DFT results

compound & space group & system & expt. & method & remark & result \\
\hline
Nb & Im3̄m & - & - & BLYP & - & DOS within ~0.4 eV of E_F 1.447 states/eV per atom \\
MoTiS₄ & P6̄m2 & neutral Mo antisite on the Ti site, simulation box of 24 atoms & - & GFN1-xTB (tight binding) & doubtful: it relaxed to a cell whose proportions differ from the given one's by over 8% & DOS within ~0.4 eV of E_F 0.479 states/eV per atom \\
Sn3WO8 & Immm & - & - & PBEsol & - & DOS within ~0.4 eV of E_F 0.228 states/eV per atom; G_Hill 80.74 GPa; modulus of elasticity (Hill average) 207.7 GPa; maximum phonon frequency at Γ (simulation cell) 676.4 cm-1; ν (Hill average) 0.286; v_L (polycrystal) 5.990 km/s \\
Ta₃Ge₅Si & C2 & - & - & PBEsol & - & DOS within ~0.4 eV of E_F 0.319 states/eV per atom \\
α-Sn & Fd-3m & - & C11 69 GPa (cubic, single crystal), C12 29 GPa (diamond), C44 36.2 GPa (gray tin); Sn (I41/amd): shear modulus 18.4 GPa (cast), Young's modulus 49.9 GPa (cast) & PBEsol & - & DOS within ~0.4 eV of E_F 0.089 states/eV per atom; G_Hill 21.54 GPa; modulus of elasticity (Hill average) 55.11 GPa; C11 62.01 GPa; C12 31.37 GPa; C44 27.07 GPa \\
C15 Co₂Ti & Fd3̄m & substitutional Zr impurity at the Ti site, x_Zr = 25% & - & r2SCAN & - & DOS within ~0.4 eV of E_F 1.295 states/eV per atom \\
Si2CGe & P3m1 & neutral Si-on-C antisite (site 2 of 2), 32-atom cell & - & GFN1-xTB (tight binding) & - & DOS within ~0.4 eV of E_F 0.115 states/eV per atom \\
ZrHf₂B₆ & R3̄m & - & - & PBEsol & - & DOS within ~0.4 eV of E_F 0.090 states/eV per atom; G_Hill 249.3 GPa; modulus of elasticity (Hill average) 567.0 GPa; maximum phonon frequency at Γ (simulation cell) 808.4 cm-1; mixing enthalpy with respect to P6/mmm HfB₂ and P6/mmm ZrB₂ 0.611 meV/atom; ν (Hill average) 0.137 \\
AgIr & P4/mmm & - & - & TPSS & - & DOS within ~0.4 eV of E_F 1.189 states/eV per atom; spin polarization P close to the Fermi level -14.83 %; maximum spin magnetic moment on a single atom 0.668 μ_B \\
ordered Sn₀.₅Ge₀.₂₅Si₀.₂₅ & P3m1 & - & - & PBE & - & DOS within ~0.4 eV of E_F 0.261 states/eV per atom \\
CuCo & Fd3̄m & - & - & PBE & - & DOS within ~0.4 eV of E_F 0.918 states/eV per atom; spin polarization P close to the Fermi level -64.64 %; maximum spin magnetic moment on a single atom 1.615 μ_B \\
Ni₁₂Lu₂P₇ & P6̄ & biaxially strained by +4.5% in the (0001) plane & - & PBEsol & - & DOS within ~0.4 eV of E_F 0.567 states/eV per atom; energy difference ΔE with respect to the unstrained lattice 38.62 meV/atom; mean in-plane normal stress in the tension-positive convention 10.51 GPa \\
Mg₂Ba & P6₃/mmc & - & - & LDA & - & DOS within ~0.4 eV of E_F 0.831 states/eV per atom \\
pyrite-type AuSb₂ & - & P = 8 GPa & - & r2SCAN & - & DOS within ~0.4 eV of E_F 0.364 states/eV per atom \\
Pd3Co3GeSi2 & P-6 & spins ferromagnetic & - & PW91 & - & DOS within ~0.4 eV of E_F 0.804 states/eV per atom; spin polarization P close to the Fermi level -45.60 %; maximum spin magnetic moment on a single atom 0.661 μ_B \\
Ta6SnSb & Pm-3 & - & - & LDA & - & DOS within ~0.4 eV of E_F 0.849 states/eV per atom; maximum phonon frequency at Γ (simulation cell) 197.4 cm-1 \\
PdTiHfZrSi₄ & Pm & 1:1 superlattice & - & LDA & - & DOS within ~0.4 eV of E_F 0.530 states/eV per atom \\
Mo₃Cr & Fm3̄m & - & - & PBEsol & - & DOS within ~0.4 eV of E_F 0.689 states/eV per atom; G_Hill 122.9 GPa; modulus of elasticity (Hill average) 321.0 GPa; maximum phonon frequency at Γ (simulation cell) 243.0 cm-1; mixing enthalpy (reference states: Cr and Mo, both in space group Im3̄m) 58.63 meV/atom; ν (Hill average) 0.306 \\
GeSi9C4 & Cm & +1.5% biaxial strain in the (100) plane & - & GFN1-xTB (tight binding) & - & DOS within ~0.4 eV of E_F 0.081 states/eV per atom; energy difference ΔE with respect to the unstrained lattice 5.445 meV/atom; mean in-plane normal stress in the tension-positive convention 3.768 GPa \\
TaWMoN3 & P3m1 & neutral Ta vacancy, 24-atom cell & - & LDA & - & DOS within ~0.4 eV of E_F 0.358 states/eV per atom \\
In₄P₃N & P4̄3m & - & - & PBE & doubtful & DOS within ~0.4 eV of E_F 0.061 states/eV per atom \\
Si₄Ge₃C & P4̄3m & - & - & GFN1-xTB (tight binding) & - & DOS within ~0.4 eV of E_F 0.169 states/eV per atom; mixing enthalpy with respect to F4̄3m SiC and F4̄3m SiGe 138.4 meV/atom \\
Ni₂ZrSi₂ & Fmmm & - & - & LDA & - & DOS within ~0.4 eV of E_F 0.593 states/eV per atom \\
quaternary Heusler SnNiCoMn & - & - & - & r2SCAN & - & DOS within ~0.4 eV of E_F 0.290 states/eV per atom; spin polarization P close to the Fermi level 9.77 %; maximum spin magnetic moment on a single atom 3.704 μ_B \\
Ti5Ge3 & P63/mcm & Ta substituting for Ti (8-fold site), 1 in 20 & - & WC & - & DOS within ~0.4 eV of E_F 0.712 states/eV per atom \\
Sc₂LuMg₃ & P3̄m1 & - & - & LAK & - & DOS within ~0.4 eV of E_F 0.868 states/eV per atom \\
rock-salt HfC & - & - & - & PBE & - & DOS within ~0.4 eV of E_F 0.145 states/eV per atom \\
B2 AlOs & - & - & - & vdW-DF-C09 & - & DOS within ~0.4 eV of E_F 0.679 states/eV per atom \\
Al₂Cr₃TiC₂ & P3m1 & substitutional Nb impurity at the Cr site (site 3 of 3), x_Nb = 16.7% & - & PBEsol & - & DOS within ~0.4 eV of E_F 0.675 states/eV per atom \\
C15 Cu₂Mg & - & - & - & WC & - & DOS within ~0.4 eV of E_F 0.402 states/eV per atom \\
NbTaS₅ & Imma & P = 0.5 GPa & - & PBE & doubtful: the average over energy may be far from the value at the Fermi level itself, and can even change the other way & DOS within ~0.4 eV of E_F 0.419 states/eV per atom \\
MoSiO₄ & Cmmm & - & - & rSCAN & doubtful: the cell's symmetry or starting geometry may have kept it from a lower structure & DOS within ~0.4 eV of E_F 0.301 states/eV per atom \\